r²SCAN gives Rb₂Pu₃AsO₁₂ (P1, triclinic) an energy above the convex hull of 96 meV/atom, a cohesive energy E_c of 5.04 eV atom⁻¹, a calculated density of 6.23 g/cm3 and a formation energy with SOC of -2.433 eV atom⁻¹.
r²SCAN+rVV10 predicts that TlNpS₂Cl (P2₁/m, monoclinic) has an energy above the convex hull of 62 meV/atom, a cohesive energy E_c of 4.48 eV atom⁻¹, a calculated density of 6.23 g/cm3 and a formation energy with SOC of -1.498 eV atom⁻¹.
r²SCAN+U gives AcNiRhO₆ (P312, trigonal) an energy above the convex hull of 81 meV/atom, a calculated density of 6.82 g/cm3 and a formation energy with SOC of -1.657 eV atom⁻¹.
r²SCAN predicts that La2InSi (Amm2) has an energy above the convex hull of 29 meV/atom, a cohesive energy E_c of 4.44 eV atom⁻¹ and a calculated density of 5.97 g/cm3.
r²SCAN+rVV10 predicts that Sn6GeF16 (C2/c) has an energy above the convex hull of 0.0 meV/atom, a cohesive energy E_c of 4.22 eV atom⁻¹, a calculated density of 4.98 g/cm3 and a formation energy with SOC of -2.513 eV atom⁻¹.
r²SCAN predicts that LiCdRuF₆ (P3̄1c, trigonal) has an energy above the convex hull of 30 meV/atom, a cohesive energy E_c of 3.94 eV atom⁻¹ and a calculated density of 4.97 g/cm3.
r²SCAN+rVV10 gives Tl₃Sc₂InSe₆ (C2/m, monoclinic) an energy above the convex hull of 27 meV/atom, a cohesive energy E_c of 4.03 eV atom⁻¹, a calculated density of 6.84 g/cm3 and a formation energy with SOC of -1.130 eV atom⁻¹.
r²SCAN+rVV10 predicts that MgSbO₂Cl (P2₁/m, monoclinic) has an energy above the convex hull of 12 meV/atom, a cohesive energy E_c of 4.36 eV atom⁻¹, a calculated density of 4.43 g/cm3 and a formation energy with SOC of -2.024 eV atom⁻¹.
r²SCAN+rVV10 predicts that SrLaAgTe₃ (Cmcm, orthorhombic) has an energy above the convex hull of 15 meV/atom, a cohesive energy E_c of 4.30 eV atom⁻¹, a calculated density of 6.08 g/cm3 and a formation energy with SOC of -1.479 eV atom⁻¹.
r²SCAN predicts that Na6(SO4)2IF (Fm-3m) has an energy above the convex hull of 16 meV/atom, a cohesive energy E_c of 4.08 eV atom⁻¹, a calculated density of 2.95 g/cm3 and a formation energy with SOC of -2.010 eV atom⁻¹.
r²SCAN+rVV10 gives ScInS₃ (P2₁/m, monoclinic) an energy above the convex hull of 77 meV/atom, a cohesive energy E_c of 4.63 eV atom⁻¹ and a calculated density of 3.47 g/cm3.
r²SCAN+rVV10 gives KAgBiCl6 (C2) an energy above the convex hull of 47 meV/atom, a cohesive energy E_c of 2.85 eV atom⁻¹, a calculated density of 3.49 g/cm3 and a formation energy with SOC of -1.188 eV atom⁻¹.
r²SCAN gives Ca₂PbSi₃O₉ (P1̄, triclinic) an energy above the convex hull of 0.0 meV/atom, a cohesive energy E_c of 6.08 eV atom⁻¹, a calculated density of 4.35 g/cm3 and a formation energy with SOC of -2.957 eV atom⁻¹. As measured, it has a density of 4.31 g/cm³ (margarosanite).
r²SCAN+U gives LiFe(PO4)(OH) (P-1) an energy above the convex hull of 0.0 meV/atom and a calculated density of 3.31 g/cm3. Experiment gives it a density of 3.29 g/cm³ (tavorite, natural mineral, minor Mn).
r²SCAN+U+rVV10 gives CsTiCl3 (C2/m) an energy above the convex hull of 0.0 meV/atom and a calculated density of 3.43 g/cm3.
r²SCAN+rVV10 gives LiBaScCl₆ (P3̄1c, trigonal) an energy above the convex hull of 33 meV/atom, a cohesive energy E_c of 4.34 eV atom⁻¹ and a calculated density of 2.74 g/cm3.